PET-OMat-S (machine-learned potential) predicts that intermetallic Nb2Co (I4/mcm) has a volume of the unit cell of 188.3 Å³ and a number of formula units Z of 4.
r2SCAN+rVV10 predicts that nevskite (bismuth monoselenide) has a volume of the unit cell of 360.6 Å³, a number of formula units Z of 6 and a volume per atom of 30.05 Å³.
vdW-DF-C09 predicts that CGe2Si2 (Cm) has a volume of the unit cell (Z = 4) of 342.4 Å³.
PET-OMAD-S (machine-learned potential) gives B2Ba2CaO6 (R-3m) a volume of the unit cell (hexagonal axes) of 449.5 Å³ and a number of formula units Z of 3.
GGA-PBEsol gives Ag2HgS2Se2Sn (P1) a volume of the unit cell (Z = 1) of 204.4 Å³.
HSE predicts that Br2Cl2Cs2F2Ti (Fmmm) has a volume of the unit cell (36 atoms) of 1152 Å³ and a volume per atom of 31.99 Å³.
HSE predicts that B2O5Zn2 (C2) has a volume of the unit cell of 192.4 Å³, a number of formula units Z of 2 and a volume per atom of 10.69 Å³.
HSE predicts that RbCdYBr6 (rubidium cadmium yttrium bromide) (P312) has a volume of the unit cell (9 atoms) of 350.5 Å³.
SCAN gives CaSSeZn (P6_3mc) a volume of the unit cell of 214.0 Å³ and a number of formula units Z of 2.
r²SCAN predicts that K3PbCu2F9 (potassium lead copper fluoride) (P-3m1) has a volume of the unit cell (Z = 1) of 231.3 Å³.
r²SCAN gives intermetallic Ca4PtGa3 (Amm2) a volume of the unit cell (16 atoms) of 407.5 Å³.
HSE predicts that SnO2 (Pbcn) has a volume of the unit cell (Z = 12) of 429.8 Å³.
rigid-ion Morse (force field) predicts that SiO2 (C2/m) has a volume of the unit cell of 158.8 Å³ and a number of atoms in the cell of 18.
r2SCAN+U predicts that RbCu4F8 (rubidium copper fluoride) (C2/m) has a volume of the unit cell of 455.8 Å³, a number of formula units Z of 2 and a volume per atom of 17.53 Å³.
r2SCAN+D3(BJ) gives HfSSe3Sn (P3m1) a volume of the unit cell of 149.0 Å³ and a number of formula units Z of 1.
r2SCAN+D3(BJ) gives ScSe3Si (R-3) a volume of the unit cell (hexagonal axes, Z = 6) of 725.4 Å³.
r2SCAN+rVV10 predicts that Bi3I2LiO4 (Cmcm) has a volume of the unit cell (40 atoms) of 823.6 Å³ and a volume per atom of 20.59 Å³.
Stillinger-Weber (force field) gives CdHg4S5 (cadmium mercury sulfide) (R3m) a volume of the unit cell (hexagonal axes) of 752.1 Å³ and a number of formula units Z of 3.
r²SCAN predicts that Be2Al6O11 (beryllium aluminum oxide) (C2/c) has a volume of the unit cell (76 atoms) of 649.0 Å³.
optB86b-vdW predicts that Ac4H2P2STe (R3m) has a volume of the unit cell (hexagonal axes, 30 atoms) of 769.8 Å³ and a volume per atom of 25.66 Å³.
HSE06+D3 gives Br8C8O2Te2 (P-1) a volume of the unit cell (Z = 1) of 506.7 Å³.
r2SCAN+SOC gives Ge2HfNbTaZr (C2/c) a volume of the unit cell of 442.1 Å³ and a number of atoms in the cell of 24.
r²SCAN predicts that MgNiP2 (magnesium nickel phosphide) (P2_1/c) has a volume of the unit cell (Z = 2) of 133.8 Å³.
r²SCAN gives In15Bi (P-6m2) a volume of the unit cell (Z = 1) of 431.0 Å³.